Ga2(HPO3)3 (gallium phosphite) (P6_3/m), calculated at 600 K by DFT-r2SCAN -> lattice contribution to the thermal conductivity 1.6 W m⁻¹ K⁻¹, isotopically pure lattice thermal conductivity 1.6 W m⁻¹ K⁻¹, κ_L at 100 nm grain size 1.4 W m⁻¹ K⁻¹, lattice thermal diffusivity (D_lat) 0.57 mm²/s, constant-volume heat capacity 2.82 MJ/(m³ K), heat-capacity-weighted anharmonic phonon linewidth as a percentage of frequency 5.8
PtCr2O8 (C2/m), calculated at 300 K by r2SCAN+rVV10 -> lattice thermal conductivity κ_L in the a direction 2.7 W m⁻¹ K⁻¹, lattice thermal conductivity along the b axis 7.3 W m⁻¹ K⁻¹, c-axis lattice thermal conductivity 1.1 W m⁻¹ K⁻¹
KY2CuS4 (Cmcm), at 300 K by DFT-r2SCAN -> lattice contribution to the thermal conductivity 3.2 W m⁻¹ K⁻¹, isotopically pure lattice thermal conductivity 3.2 W m⁻¹ K⁻¹, κ_L at 100 nm grain size 2.2 W m⁻¹ K⁻¹, lattice thermal diffusivity (D_lat) 1.9 mm²/s, constant-volume heat capacity 1.69 MJ/(m³ K), heat-capacity-weighted anharmonic phonon linewidth as a percentage of frequency 2.1
In2TiO5 (indium titanate) (Pnma), calculated at 300 K by DFT-r2SCAN -> lattice thermal conductivity κ_L in the a direction 5.3 W m⁻¹ K⁻¹, lattice thermal conductivity along the b axis 5.9 W m⁻¹ K⁻¹, c-axis lattice thermal conductivity 4.5 W m⁻¹ K⁻¹
olivine manganese orthogermanate, calculated at 300 K by r2SCAN+U -> lattice thermal conductivity κ_L in the a direction 2.3 W m⁻¹ K⁻¹, lattice thermal conductivity along the b axis 4.5 W m⁻¹ K⁻¹, c-axis lattice thermal conductivity 4.7 W m⁻¹ K⁻¹
YCu3S3 (P-31m), at 300 K by DFT-r2SCAN -> lattice thermal conductivity κ_L in the a direction 1.4 W m⁻¹ K⁻¹, lattice thermal conductivity along the b axis 1.4 W m⁻¹ K⁻¹, c-axis lattice thermal conductivity 1.3 W m⁻¹ K⁻¹
BiSc(BO3)2 (R-3), calculated at 600 K by DFT-r2SCAN -> lattice contribution to the thermal conductivity 2.7 W m⁻¹ K⁻¹, isotopically pure lattice thermal conductivity 2.7 W m⁻¹ K⁻¹, κ_L at 100 nm grain size 2.3 W m⁻¹ K⁻¹, lattice thermal diffusivity (D_lat) 0.85 mm²/s, constant-volume heat capacity 3.11 MJ/(m³ K), heat-capacity-weighted anharmonic phonon linewidth as a percentage of frequency 5.4
CaGe4O9 (C2), at 600 K by DFT-r2SCAN -> lattice contribution to the thermal conductivity 2.7 W m⁻¹ K⁻¹, isotopically pure lattice thermal conductivity 2.7 W m⁻¹ K⁻¹, κ_L at 100 nm grain size 2.3 W m⁻¹ K⁻¹, lattice thermal diffusivity (D_lat) 0.88 mm²/s, constant-volume heat capacity 3.08 MJ/(m³ K), heat-capacity-weighted anharmonic phonon linewidth as a percentage of frequency 4.2
SrGa2S4 (strontium thiogallate) (Fddd), calculated at 600 K by DFT-r2SCAN -> lattice contribution to the thermal conductivity 1.6 W m⁻¹ K⁻¹, isotopically pure lattice thermal conductivity 1.6 W m⁻¹ K⁻¹, κ_L at 100 nm grain size 1.2 W m⁻¹ K⁻¹, lattice thermal diffusivity (D_lat) 0.96 mm²/s, constant-volume heat capacity 1.70 MJ/(m³ K), heat-capacity-weighted anharmonic phonon linewidth as a percentage of frequency 4.2
β-vanadium pentoxide, calculated at 300 K by r2SCAN+rVV10 -> lattice thermal conductivity κ_L in the a direction 6.7 W m⁻¹ K⁻¹, lattice thermal conductivity along the b axis 12 W m⁻¹ K⁻¹, c-axis lattice thermal conductivity 2.2 W m⁻¹ K⁻¹ [measured: V2O5 (Pmmn): thermal conductivity 4.4 W/(m K) (298 K)]
LiCdBO3 (lithium cadmium borate) (P-1), calculated at 600 K by DFT-r2SCAN -> lattice contribution to the thermal conductivity 2.9 W m⁻¹ K⁻¹, isotopically pure lattice thermal conductivity 3.0 W m⁻¹ K⁻¹, κ_L at 100 nm grain size 2.1 W m⁻¹ K⁻¹, lattice thermal diffusivity (D_lat) 0.88 mm²/s, constant-volume heat capacity 3.27 MJ/(m³ K), heat-capacity-weighted anharmonic phonon linewidth as a percentage of frequency 6.0
Li2Co(SO4)2 (P21/c), at 300 K by r2SCAN+U -> lattice thermal conductivity κ_L in the a direction 3.7 W m⁻¹ K⁻¹, lattice thermal conductivity along the b axis 2.6 W m⁻¹ K⁻¹, c-axis lattice thermal conductivity 3.5 W m⁻¹ K⁻¹